DFT results

When Pt<sub>6</sub>Mg<sub>5</sub>Ge (Cmmm, #65) is calculated with r²SCAN, the formation energy relative to the convex hull is 24 meV/atom, the cohesive energy per atom is 4.70 eV per atom, the D(E<sub>F</sub>) is 0.22 per eV per atom, the unrenormalised electronic heat capacity coefficient is 6.1 mJ/(mol K²), the density is 12.3 g cm⁻³ and the ΔH<sub>f</sub> (incl. SOC) is -0.783 eV per atom.
When MgAu5In2 (I4/mmm) is calculated with r²SCAN, the formation energy relative to the convex hull is 109 meV/atom, the cohesive energy per atom is 3.19 eV per atom, the D(E<sub>F</sub>) is 0.28 per eV per atom, the unrenormalised electronic heat capacity coefficient is 5.20 mJ/(mol K²), the density is 13.8 g cm⁻³ and the ΔH<sub>f</sub> (incl. SOC) is -0.234 eV per atom.